a (1 1 0)-oriented tetragonal HfTa3WC5 surface (#107) (8.9-Å-thick slab) was studied in r2SCAN+SOC, where its work function Φ equals 3.51 eV. The (100) surface of Hf2Ta3Si4 (P21/c) (12.8 Å film) was studied in DFT-PBEsol, where its work function Φ equals 4.71 eV. Within DFT (r2SCAN), the (10-11) surface of Ca3Y3ScS8 (R-3m) (ending in half a plane of CaY2 over 4 S) is found to have a work function Φ of 2.67 eV. Within DFT (r2SCAN), a (1 0 0)-oriented tetragonal TiMo5Si2 surface (#115) (Mo termination above Mo2Si) is found to have a work function Φ of 3.98 eV. a (11-20)-oriented rhombohedral CrZrCN surface (#160) (9.4-Å-thick slab) was studied in DFT (r2SCAN) (remark: not the ground state; doubtful), where its work function Φ equals 3.13 eV. Within PBEsol+SOC, an isolated sheet of tetragonal OsO2Cl2 (#139) (3-layer stack) (remark: doubtful) is found to have a work function Φ of 6.96 eV. a (11-20)-oriented rhombohedral Au7Tl2 surface (#166) was studied in DFT (r2SCAN), where its work function Φ equals 4.20 eV. a (0 0 1)-oriented orthorhombic NiCuAl surface (#63) (3.8-Å-thick slab) was studied in hybrid DFT (HSE06), where its work function Φ equals 4.65 eV. Within HISS, a (1 0 0)-oriented tetragonal YCo2Si2 surface (#139) (5.7-Å-thick slab) is found to have a work function Φ of 4.05 eV. a (1 1 0)-oriented cubic Fr3Bi surface (#225) (9.9-Å-thick slab) was studied in BEEF-vdW, where its work function Φ equals 2.63 eV. a (1 0 4)-oriented tetragonal NiRh3Zn4 surface (#123) (nonmagnetic calculation) was studied in DFT (r2SCAN), where its work function Φ equals 4.80 eV. a (10-10)-oriented trigonal Ni3Be2Si surface (#164) (nonmagnetic calculation) was studied in DFT (r2SCAN), where its work function Φ equals 4.60 eV. a (11-28)-oriented hexagonal SrGaGe surface (#194) was studied in DFT (r2SCAN), where its work function Φ equals 3.47 eV. a (0001)-oriented hexagonal strontium digallide surface (#191) (2 Ga termination above Sr) was studied in DFT (r2SCAN), where its work function Φ equals 4.76 eV. Within DFT (r2SCAN), a (1 0 0)-oriented CsCl-type TiRh surface (Ti termination above Rh) is found to have a work function Φ of 4.10 eV. Within DFT (r2SCAN), the (001) surface of LaIr2B2C (I4/mmm) (ending in B over 2 Ir) is found to have a work function Φ of 5.43 eV. The (001) surface of EuSi2 (I41/amd) (ending in half a plane of Eu over Si) was studied in DFT (r2SCAN), where its work function Φ equals 2.61 eV. Within DFT (r2SCAN), a (0 1 0)-oriented orthorhombic Y2AlS surface (#63) is found to have a work function Φ of 2.89 eV. a (1 0 0)-oriented tetragonal FeCo2Al3 surface (#123) (3 Al termination above FeCo2) was studied in DFT (r2SCAN), where its work function Φ equals 3.28 eV. The (11-20) surface of Sc3ZrTc8 (P3m1) was studied in DFT (r2SCAN), where its work function Φ equals 4.12 eV. Within DFT (r2SCAN), a (1 0 0)-oriented tetragonal RhAuIn4 surface (#123) (RhIn2 termination above AuIn2) is found to have a work function Φ of 4.40 eV. Within DFT (r2SCAN), the (112) surface of CoIr (I41/amd) (ending in CoIr over CoIr) is found to have a work function Φ of 5.22 eV. a (10-10)-oriented hexagonal Ca3IrIn3Ge2 surface (#189) (12.6-Å-thick slab) was studied in optB88-vdW, where its work function Φ equals 2.80 eV. a (10-12)-oriented hexagonal Hf3GeN2 surface (#194) was studied in DFT (r2SCAN), where its work function Φ equals 3.67 eV. Within DFT (r2SCAN), a (1 0 -1)-oriented monoclinic Mn3O(PO4)3 surface (#11) (2 O termination above Mn, half a layer of O and P) (remark: The work function lies outside the usual range, so it may be wrong) is found to have a work function Φ of 7.40 eV. Within DFT (r2SCAN), the (101) surface of HfIrZn (Pnma) is found to have a work function Φ of 4.02 eV. a (11-21)-oriented trigonal VCrAl surface (#164) was studied in DFT (r2SCAN), where its work function Φ equals 4.07 eV. The (100) surface of TiCoNiIr (Pmmm) (ending in TiNi over CoIr) was studied in DFT (r2SCAN), where its work function Φ equals 4.38 eV. a (1 1 0)-oriented tetragonal Hf2CN surface (#129) (9.1-Å-thick slab) was studied in r2SCAN+SOC (remark: doubtful), where its work function Φ equals 2.76 eV. Within DFT (r2SCAN), a (1 0 0)-oriented orthorhombic MnFe5Al6 surface (#65) is found to have a work function Φ of 4.55 eV. a (0 1 5)-oriented orthorhombic Nd2CoC surface (#71) was studied in DFT (r2SCAN), where its work function Φ equals 2.92 eV. Within DFT (r2SCAN), a (1 0 0)-oriented monoclinic Sr3Zn2In4 surface (#12) (Sr termination above In) is found to have a work function Φ of 2.10 eV.